{"formula": "TiAl2", "sg": "Cmmm", "xc": "r2SCAN", "elastic tensor component C44 [GPa]": 110, "elastic tensor component C55 [GPa]": 106, "elastic tensor component C66 [GPa]": 89.4}
{"formula": "TiVAs", "sg": "Pnma", "xc": "r2SCAN", "density of states at the Fermi level [per eV per atom]": 0.46}
{"formula": "C15 HfFe2", "sg": "Fd-3m", "xc": "PBEsol+DMFT", "largest screened d-shell local moment in the paramagnetic phase [Bohr magnetons]": 0.963, "largest instantaneous d-electron local moment [Bohr magnetons]": 2.033, "effective mass enhancement": 2.216}
{"formula": "NiPd2Cu", "sg": "Fm-3m", "xc": "r2SCAN", "average QTAIM charge of Ni [e]": 0.33, "average QTAIM charge of Pd [e]": -0.28, "average QTAIM charge of Cu [e]": 0.24}
{"formula": "Ba(O2)2", "sg": "P21/c", "xc": "r2SCAN and HSE06", "high-frequency dielectric constant ε∞": 2.61, "ε_ion": 5.09, "index of refraction (n)": 1.62, "n_max − n_min": 0.173, "optical reflectivity at photon energies below Eg": 0.055, "high-frequency polarizability α∞ [Å³ per formula unit]": 7.08}
{"formula": "Hf6N2O", "sg": "P-31m", "case": "at 7.5 GPa", "xc": "MACE-MPA-0 (machine-learned potential)", "V/N [Å³ per atom]": 14.9}
{"formula": "zinc-blende BePo", "xc": "r2SCAN+rVV10", "ρ [g/cm³]": 7.24, "E_hull (compound itself excluded from the hull) [meV per atom]": -105, "cohesion energy [eV atom⁻¹]": 3.28, "measured": "density = 7.3 g/cm³ (sphalerite)"}
{"formula": "Hf4Zr2TlPbB10", "sg": "P3m1", "xc": "r2SCAN", "V/N [Å³ per atom]": 12.4}
{"formula": "Ca2MgSi2O7 (100)", "sg": "P21/c", "case": "terminated by a half layer of O over Ca", "xc": "r2SCAN", "γ_surf [J/m^2]": 0.94}
{"formula": "Mg2ZnAsN", "sg": "P4/mmm", "xc": "r2SCAN", "principal component of the electric field gradient at the magnesium site [×10²¹ V/m²]": -3.82, "η of the EFG at Mg": 0.04, "Mg NQCC (absolute value) [MHz]": 18.4, "highest Mg NQR frequency [MHz]": 5.51, "principal component of the electric field gradient at the zinc site [×10²¹ V/m²]": -12.4, "η of the EFG at Zn": 0.00}
{"formula": "BaCe2CuSe5", "sg": "I4/mcm", "xc": "r2SCAN+rVV10", "electron DOS effective mass [mₑ]": 9.6, "effective DOS Nc (T = 300 K) [cm⁻³]": 7.4e+20, "separation between the lowest conduction band and the next one of the same spin [eV]": 0.00, "hole effective mass [mₑ]": 3.1, "density of states effective mass of holes [mₑ]": 3.3, "VB effective density of states at 300 K [cm⁻³]": 1.5e+20}
{"formula": "Ta2NbRh3", "sg": "Pmma", "xc": "r2SCAN", "spectral width of the indefinite-permittivity range [eV]": 0.00, "absorptive part ε2 of the interband dielectric function averaged from 800 to 2500 nm": 58}
{"formula": "HfZr2Ni2Pd2Sb4", "sg": "Pm", "xc": "r2SCAN", "shear modulus μ [GPa]": 38.9, "E [GPa]": 105, "Poisson's ratio": 0.35, "ρ [g/cm³]": 8.92, "bulk modulus (K) [GPa]": 112}
{"formula": "Mn2InC", "sg": "P63/mmc", "xc": "r2SCAN", "ρ [g/cm³]": 7.63, "E_hull (compound itself excluded from the hull) [meV per atom]": 52, "cohesion energy [eV atom⁻¹]": 4.18, "density of states at the Fermi level [per eV per atom]": 0.27}
{"formula": "Si7Ge2Sn5", "sg": "R3m", "case": "at 2 GPa", "xc": "HSE06", "theoretical energy gap [eV]": 0.48}
{"formula": "AgAuGa2O4", "sg": "P-6m2", "case": "at 300 K", "xc": "r2SCAN", "phonon thermal conductivity [W/mK]": 20, "lattice thermal conductivity without isotope scattering [W/mK]": 20, "phonon thermal conductivity κph in grains of size 100 nm [W/mK]": 12, "lattice thermal diffusivity [mm²/s]": 7.3, "isochoric heat capacity Cv [MJ/(m³ K)]": 2.75, "anharmonic linewidth/frequency (heat-capacity-weighted, %)": 1.4}
{"formula": "Mg2Al2S5", "sg": "P-3m1", "case": "N on the S site (N_S), site 2d at 1/3 2/3 0.39, in the growth that favours it most", "xc": "r2SCAN+rVV10 with HSE06 band edges", "remark": "further charges may be stable", "defect formation energy with EF halfway between the VBM and CBM [eV]": 1.09}
{"formula": "RbMnF4·H2O (101)", "sg": "C2/c", "case": "terminated by Rb over FH", "xc": "r2SCAN+U", "ESS − EV (filled surface states) [eV]": 0.32, "average surface stress (fxx + fyy)/2 (positive in tension) [N/m]": -0.1}
{"formula": "CoTc2O8", "sg": "P-3m1", "xc": "r2SCAN+U+rVV10", "E_f [eV atom⁻¹]": -1.50}
{"formula": "Sc2RhPtAl4", "sg": "Amm2", "xc": "r2SCAN", "bare Drude plasma energy [eV]": 4.18, "lowest unscreened intraband plasma energy over electric-field directions [eV]": 3.57, "lowest plasmon energy ħω_pl [eV]": 16.20, "negative of the ratio of the real to the imaginary part of the permittivity at 633 nm": 0.17, "solar absorptance αs (opaque) [%]": 42, "luminous transmittance T_lum for a 10 nm thin film [%]": 29}
{"formula": "Ti5FeIr6", "sg": "Immm", "xc": "r2SCAN", "ωp [eV]": 3.65, "root-mean-square Fermi velocity [×10⁵ m/s]": 4.07, "ρλ [×10⁻¹⁶ Ω m²]": 16.8, "minimum plasma frequency [eV]": 2.54, "max. plasma freq. [eV]": 4.95, "resistivity × MFP along the best axis [×10⁻¹⁶ Ω m²]": 9.01}
{"formula": "Sr2PtZn3", "sg": "Cm", "xc": "r2SCAN", "E_f [eV atom⁻¹]": -0.49}
{"formula": "Fm-3m MnSe (100)/P-43m Cu3TaSe4 (100)", "xc": "r2SCAN+rVV10", "minimum interfacial distance [Å]": 2.44}
{"formula": "RbHgPaCl6", "sg": "P-31c", "xc": "r2SCAN+rVV10", "average QTAIM charge of Rb [e]": 0.91, "average QTAIM charge of Hg [e]": 0.07, "average QTAIM charge of Pa [e]": 2.65, "average QTAIM charge of Cl [e]": -0.60}